Calculated properties

formula & symmetry & method & (s11 + s12) at T = 0 K [1/TPa] & compliance coefficient S13 (0 K) [1/TPa] & compliance coefficient S33 (0 K) [1/TPa] \\
\hline
cristobalite-type boron arsenate & I-4, #82 & r2SCAN meta-GGA & 14.1 & -5.52 & 12.4 \\